DFT results

According to r2SCAN, Ta₄NbGe₃ in I4/mcm, tetragonal has a magnetic moment of 0.00 μB/formula unit.
At the vdW-DF-cx level, AuBe5-type ZrNi₅ shows a net magnetic moment of 0.00 μB per formula unit.
According to r2SCAN, FePd₃Zn₂ in P4/mmm, tetragonal has a magnetic moment of 0.00 μB/formula unit.
According to optB86b-vdW, PtV₂SnS₈ in P2/m, monoclinic (remark: another spin order may be lower) has a total spin moment per formula unit of 1.78 μB.
According to HSE06, BaSrMn₂Sn₂Sb₂ in Amm2, orthorhombic (remark: another spin order may be lower) has a magnetic moment of 8.98 μB per formula unit.
At the r2SCAN level, Y₂FeCo₂ in Immm, orthorhombic shows a total spin moment of 0.00 μB/formula unit.
According to PBEsol, Ag2CoNiAl4 in P4mm has a magnetic moment of 0.46 μB/formula unit.
According to PBE, Ti2MoFe in P2/m has a net moment per formula unit of 0.40 μB.